crystal; space group; functional; volume of the unit cell [Å³]; number of formula units Z; volume per atom [Å³]
orthorhombic Sc6Ag5Sn; Immm, No. 71; PBEsol; 474.8; 2; 19.78